Simulation summary

* Mo₂NpK₃O₁₀ (P1̄, No. 2): r2SCAN+U magnitude of the spin contribution to the neptunium magnetic moment in the presence of SOC 1.46 μ_B
* GdSb₂O₄Cl (P4/mmm, No. 123): DFT (r2SCAN) magnitude of the spin contribution to the gadolinium magnetic moment in the presence of SOC 6.85 μ_B
* PtMn₄Zr₅ (P4/mmm, No. 123): DFT (r2SCAN) magnitude of the spin contribution to the manganese magnetic moment in the presence of SOC 3.56 μ_B
* PuScPbO₆ (P3̄1c, No. 163): DFT (r2SCAN) magnitude of the spin contribution to the plutonium magnetic moment in the presence of SOC 1.07 μ_B
* PaLi₄S₅ (I4/m, No. 87): DFT (r2SCAN) magnitude of the spin contribution to the sulfur magnetic moment in the presence of SOC 0.16 μ_B, net spin moment with SOC 0.99 μB per formula unit
* Fe2Ir9Zn (P4/mmm): DFT (r2SCAN) magnitude of the spin contribution to the iron magnetic moment in the presence of SOC 3.16 μ_B
* Mn4Pt15Zn (P4/mmm): DFT (r2SCAN) magnitude of the spin contribution to the manganese magnetic moment in the presence of SOC 4.04 μ_B, net spin moment with SOC 18.16 μB per formula unit
* RbBiMnF6 (P312): r2SCAN+U magnitude of the spin contribution to the manganese magnetic moment in the presence of SOC 4.27 μ_B, net spin moment with SOC 5.00 μB per formula unit
* HfCrN₂ (R3̄m, No. 166): DFT (r2SCAN) magnitude of the spin contribution to the chromium magnetic moment in the presence of SOC 2.08 μ_B, net spin moment with SOC 2.07 μB per formula unit
* CmPN₃ (P2₁, No. 4): DFT (r2SCAN) absolute local spin moment on curium including SOC 5.74 μ_B, net spin moment with SOC 5.83 μB per formula unit
* NpY₂Rb₂S₆ (C2/m, No. 12): r2SCAN+rVV10 magnitude of the spin contribution to the neptunium magnetic moment in the presence of SOC 2.77 μ_B
* Sn₄Co₄YGe₂ (I4̄2m, No. 121): DFT (r2SCAN) magnitude of the spin contribution to the cobalt magnetic moment in the presence of SOC 0.38 μ_B, net spin moment with SOC 1.32 μB per formula unit
* SnPaLi₂Cl₈ (P1̄, No. 2): r2SCAN+rVV10 magnitude of the spin contribution to the protactinium magnetic moment in the presence of SOC 0.85 μ_B, net spin moment with SOC 0.94 μB per formula unit
* MnFr₂H₅ (I4mm, No. 107): DFT (r2SCAN) magnitude of the spin contribution to the manganese magnetic moment in the presence of SOC 2.83 μ_B
* TaV2PtN (P4/mmm): DFT (r2SCAN) magnitude of the spin contribution to the vanadium magnetic moment in the presence of SOC 1.20 μ_B
* WGaBa₂O₆ (R3̄m, No. 166): r2SCAN+U magnitude of the spin contribution to the tungsten magnetic moment in the presence of SOC 0.43 μ_B, net spin moment with SOC 0.93 μB per formula unit